First-principles data

Formula & Space group & Functional & Result \\
\hline
NpH$_{2}$Br & No. 166 & r²SCAN+rVV10 & exfoliation energy 15.3 meV/Å²; per-atom exfoliation energy 25 meV per atom; monolayer ionization energy 5.23 eV \\
Al$_{2}$MgSe$_{2}$S$_{2}$ & No. 166 & r²SCAN+rVV10 & exfoliation energy 14.7 meV/Å²; per-atom exfoliation energy 26 meV per atom; monolayer ionization energy 5.85 eV; monolayer electron affinity χ 2.93 eV \\
In$_{2}$ZnS$_{4}$ & No. 160 & r²SCAN+rVV10 & exfoliation energy 34.1 meV/Å²; per-atom exfoliation energy 63 meV per atom; exfoliation energy from a more stable stacking 34.7 meV/Å²; electrostatic potential step across the monolayer 2.66 eV; monolayer thickness between outermost atomic centers 9.42 Å \\
ThICl & No. 11 & r²SCAN+rVV10 & exfoliation energy 13.9 meV/Å²; per-atom exfoliation energy 56 meV per atom; exfoliation energy from a more stable stacking 16.3 meV/Å²; monolayer DOS at E$_{F}$ 0.46 per eV per atom; work function of the layer 4.47 eV \\
Al$_{2}$GaTe$_{3}$ & No. 12 & r²SCAN+rVV10 & exfoliation energy 13.5 meV/Å²; per-atom exfoliation energy 54 meV per atom; monolayer ionization energy 5.30 eV; monolayer electron affinity χ 3.42 eV \\
Ba8Rh3Ag & R-3m & r²SCAN+rVV10 & exfoliation energy 29.0 meV/Å²; per-atom exfoliation energy 175 meV per atom; monolayer DOS at E$_{F}$ 0.50 per eV per atom; work function of the layer 2.23 eV; monolayer thickness between outermost atomic centers 3.26 Å \\
CuC5N2H5I & P-1 & r²SCAN+rVV10 & exfoliation energy 14.1 meV/Å²; per-atom exfoliation energy 27 meV per atom; monolayer ionization energy 4.38 eV; monolayer electron affinity χ 3.81 eV \\
SnSrO$_{2}$ & No. 59 & r²SCAN+rVV10 & exfoliation energy 26.1 meV/Å²; per-atom exfoliation energy 74 meV per atom; monolayer ionization energy 5.27 eV \\